First-principles data

According to r2SCAN, B5S4Se (C2/m) has a conventional cell volume of 619.6 Å³ and a number of formula units Z of 4.